Hf-Zr-Cu compound Hf<sub>2</sub>ZrCu<sub>9</sub> (space group #166) by r2SCAN -> electrons per atom (filled shells, Hf 5d) 3.2, band centre from the Fermi level (filled shells, Hf 5d) -2.45 eV, electrons per atom (filled shells, Zr 4d) 3.2, band centre from the Fermi level (filled shells, Zr 4d) -2.10 eV, electrons per atom (filled shells, Cu 3d) 9.7, band centre from the Fermi level (filled shells, Cu 3d) -3.37 eV
Eu(CO3)F (space group C2) by r2SCAN -> electrons per atom (filled shells, O 2p) 4.7, band centre from the valence band top (filled shells, O 2p) -3.26 eV, electrons per atom (filled shells, F 2p) 5.5, band centre from the valence band top (filled shells, F 2p) -3.77 eV
Mn<sub>3</sub>FeSe<sub>6</sub> (manganese iron selenide) (space group #146) by r2SCAN -> electrons per atom (filled shells, Mn 3d) 5.3, band centre from the Fermi level (filled shells, Mn 3d) -3.43 eV, electrons per atom (filled shells, Fe 3d) 6.2, band centre from the Fermi level (filled shells, Fe 3d) -3.99 eV, electrons per atom (filled shells, Se 4p) 4.7, band centre from the Fermi level (filled shells, Se 4p) -3.11 eV
Tl2GaTiCl6 (space group P-1) by r2SCAN+U+rVV10 -> electrons per atom (filled shells, Ti 3d) 2.4, band centre from the valence band top (filled shells, Ti 3d) -2.58 eV, electrons per atom (filled shells, Cl 3p) 5.4, band centre from the valence band top (filled shells, Cl 3p) -3.21 eV
Gd-Zn-Ga compound Gd<sub>2</sub>ZnGa<sub>3</sub> (space group #8) by r2SCAN -> electrons per atom (filled shells, Gd 5d) 2.3, band centre from the Fermi level (filled shells, Gd 5d) -2.39 eV, electrons per atom (filled shells, Gd 4f) 7.0, band centre from the Fermi level (filled shells, Gd 4f) -5.48 eV, electrons per atom (filled shells, Zn 3d) 9.9, band centre from the Fermi level (filled shells, Zn 3d) -7.63 eV
Co-Ni-Ga compound Co<sub>2</sub>NiGa<sub>3</sub> (space group #164) by r2SCAN -> electrons per atom (filled shells, Ga 4p) 2.4, band centre from the Fermi level (filled shells, Ga 4p) -4.83 eV
C<sub>18</sub>H<sub>18</sub>Cu<sub>3</sub>N<sub>18</sub>Na<sub>2</sub>O<sub>6</sub> (space group #2) by r2SCAN+rVV10 -> electrons per atom (filled shells, N 2p) 3.2, band centre from the valence band top (filled shells, N 2p) -5.21 eV, electrons per atom (filled shells, H 1s) 0.7, band centre from the valence band top (filled shells, H 1s) -5.93 eV
Zr3Tc (space group Immm) by r2SCAN -> electrons per atom (filled shells, Zr 4d) 3.0, band centre from the Fermi level (filled shells, Zr 4d) -1.77 eV, electrons per atom (filled shells, Tc 4d) 6.3, band centre from the Fermi level (filled shells, Tc 4d) -1.97 eV
LaAs2 (space group I41/amd) by r2SCAN -> electrons per atom (filled shells, La 5d) 2.0, electrons per atom (filled shells, La 4f) 0.2, band centre from the Fermi level (filled shells, La 4f) -1.75 eV, electrons per atom (filled shells, As 4s) 1.6, band centre from the Fermi level (filled shells, As 4s) -10.71 eV, electrons per atom (filled shells, As 4p) 3.4
Zr-Co-Al compound Zr<sub>2</sub>CoAl<sub>3</sub> (space group #194) by r2SCAN -> electrons per atom (filled shells, Zr 4d) 3.1, band centre from the Fermi level (filled shells, Zr 4d) -1.68 eV, electrons per atom (filled shells, Co 3d) 7.9, band centre from the Fermi level (filled shells, Co 3d) -1.81 eV, electrons per atom (filled shells, Al 3p) 2.4, band centre from the Fermi level (filled shells, Al 3p) -3.11 eV
V<sub>4</sub>InGaN<sub>2</sub> (vanadium indium gallium nitride) (space group #187) by r2SCAN -> electrons per atom (filled shells, V 3d) 3.7, band centre from the Fermi level (filled shells, V 3d) -2.45 eV, electrons per atom (filled shells, In 5s) 1.1, band centre from the Fermi level (filled shells, In 5s) -6.14 eV, electrons per atom (filled shells, In 5p) 2.3, band centre from the Fermi level (filled shells, In 5p) -3.59 eV
YAl2Ge (space group P4/mmm) by r2SCAN -> electrons per atom (filled shells, Y 4d) 2.6, band centre from the Fermi level (filled shells, Y 4d) -2.91 eV, electrons per atom (filled shells, Al 3p) 1.9, band centre from the Fermi level (filled shells, Al 3p) -3.50 eV, electrons per atom (filled shells, Ge 4s) 1.4, band centre from the Fermi level (filled shells, Ge 4s) -8.42 eV
Ag<sub>2</sub>Nb<sub>2</sub>O<sub>21</sub>P<sub>6</sub> (space group #176) by r2SCAN -> electrons per atom (filled shells, O 2p) 4.8, band centre from the valence band top (filled shells, O 2p) -4.76 eV
C4H8Cl2N8Zn (space group P-1) by r2SCAN+rVV10 -> electrons per atom (filled shells, H 1s) 0.5, band centre from the valence band top (filled shells, H 1s) -7.50 eV, electrons per atom (filled shells, Cl 3p) 5.7, band centre from the valence band top (filled shells, Cl 3p) -1.24 eV
C<sub>24</sub>H<sub>20</sub>Br<sub>2</sub>N<sub>2</sub>O<sub>4</sub> (space group #2) by r2SCAN+rVV10 -> electrons per atom (filled shells, C 2p) 2.7, band centre from the valence band top (filled shells, C 2p) -4.56 eV, electrons per atom (filled shells, H 1s) 0.7, band centre from the valence band top (filled shells, H 1s) -5.26 eV, electrons per atom (filled shells, O 2p) 4.2, band centre from the valence band top (filled shells, O 2p) -4.14 eV
BiGe<sub>2</sub>La<sub>6</sub>Te<sub>3</sub> (space group #12) by r2SCAN+rVV10 -> electrons per atom (filled shells, La 5d) 2.0, electrons per atom (filled shells, La 4f) 0.2, band centre from the Fermi level (filled shells, La 4f) -1.78 eV, electrons per atom (filled shells, Ge 4s) 1.4, band centre from the Fermi level (filled shells, Ge 4s) -7.54 eV, electrons per atom (filled shells, Ge 4p) 3.1
Sr-In-Sn compound Sr<sub>4</sub>In<sub>5</sub>Sn<sub>6</sub> (space group #36) by r2SCAN -> electrons per atom (filled shells, Sn 5p) 3.2, band centre from the Fermi level (filled shells, Sn 5p) -2.27 eV
LaRh2Al10 (space group Cmcm) by r2SCAN -> electrons per atom (filled shells, La 5d) 2.6, band centre from the Fermi level (filled shells, La 5d) -3.02 eV, electrons per atom (filled shells, La 4f) 0.2, band centre from the Fermi level (filled shells, La 4f) -1.95 eV, electrons per atom (filled shells, Rh 4d) 8.5, band centre from the Fermi level (filled shells, Rh 4d) -3.72 eV
C<sub>16</sub>H<sub>26</sub>Cl<sub>2</sub>CoN<sub>2</sub>O<sub>2</sub> (space group #2) by r2SCAN+rVV10 -> electrons per atom (filled shells, C 2p) 2.9, band centre from the valence band top (filled shells, C 2p) -5.32 eV, electrons per atom (filled shells, O 2p) 4.8, band centre from the valence band top (filled shells, O 2p) -5.51 eV, electrons per atom (filled shells, Cl 3p) 5.7, band centre from the valence band top (filled shells, Cl 3p) -2.51 eV
La-Sc-Zr-Pt compound La<sub>2</sub>ScZrPt<sub>2</sub> (space group #72) by r2SCAN -> electrons per atom (filled shells, La 5d) 2.3, band centre from the Fermi level (filled shells, La 5d) -1.53 eV, electrons per atom (filled shells, La 4f) 0.1, band centre from the Fermi level (filled shells, La 4f) -1.85 eV, electrons per atom (filled shells, Sc 3d) 1.8, band centre from the Fermi level (filled shells, Sc 3d) -2.04 eV
Ba<sub>2</sub>Cu<sub>3</sub>As<sub>4</sub> (barium copper arsenide) (space group #72) by r2SCAN -> electrons per atom (filled shells, As 4p) 4.2, band centre from the Fermi level (filled shells, As 4p) -3.14 eV
Mg-Ag-Ga compound Mg<sub>7</sub>Ag<sub>12</sub>Ga (space group #160) by r2SCAN -> electrons per atom (filled shells, Ag 4d) 9.9, band centre from the Fermi level (filled shells, Ag 4d) -5.26 eV, electrons per atom (filled shells, Ga 4s) 1.5, band centre from the Fermi level (filled shells, Ga 4s) -6.53 eV, electrons per atom (filled shells, Ga 4p) 3.2, band centre from the Fermi level (filled shells, Ga 4p) -3.06 eV
InW<sub>3</sub>Te<sub>3</sub> (indium tungsten telluride) (space group #176) by r2SCAN+rVV10 -> electrons per atom (filled shells, In 5s) 1.9, band centre from the Fermi level (filled shells, In 5s) -4.41 eV, electrons per atom (filled shells, In 5p) 1.1, electrons per atom (filled shells, W 5d) 5.0, band centre from the Fermi level (filled shells, W 5d) -3.35 eV, electrons per atom (filled shells, Te 5s) 1.8
RbCe(SO4)2·H2O (space group P21/c) by r2SCAN+U -> electrons per atom (filled shells, Rb 4p) 6.0, band centre from the valence band top (filled shells, Rb 4p) -10.04 eV, electrons per atom (filled shells, Ce 5d) 1.1, band centre from the valence band top (filled shells, Ce 5d) -5.97 eV, electrons per atom (filled shells, Ce 4f) 1.2, band centre from the valence band top (filled shells, Ce 4f) -0.19 eV